Calculated properties

cubic BaZrO3 (space group Pm-3m, No. 221) by MPB, on r²SCAN with the gap of HSE06 → smallest distance between the centers of two waveguides for 633 nm light 1069 nm